DFT results

Al1 Ba1 Ga1 S4 (No. 125) | r²SCAN+rVV10 | r.m.s. amplitude of thermal vibration of S along the c-axis at T = 298 K 0.096 Å | 298 K rms displacement ⟨u_⊥c²⟩^(1/2) of sulfur atoms 0.111 Å
MgSiO3 (Pbca), at 600 K | r2SCAN | phonon frequency below which 50% of the heat is carried 96 cm⁻¹ | phonon frequency below which 90% of the heat is carried 334 cm⁻¹
Al5 Ni2 V1 (No. 139) | r2SCAN | average Bader charge of V 0.04 e | average Bader charge of Ni -2.28 e | average Bader charge of Al 0.90 e
Cl7 Cr2 Cs2 Rb1 (No. 139) | HSE06 | calculated lowest direct bandgap 1.12 eV